Simulation summary

Calculations on tetragonal FeGeMg (P4/nmm, #129) with PBEsol yield a unit cell volume (6 atoms) of 92.04 Å³.